DFT results

crystal & space group & functional & result \\
\hline
Hg5Se4Te & R3m & PET-MAD-S 1.6 (machine-learned potential) & ΔHf -0.2 eV per atom \\
cesium rubidium aluminum sulfide CsRb₂AlS₃ & C2/m & r²SCAN+rVV10 & effective mass of holes at 17° to the ab-plane normal 5.3 m₀; hole effective mass along the b axis 5.5 m₀; hole effective mass mh* at 17° from [100] 9.1 m₀ \\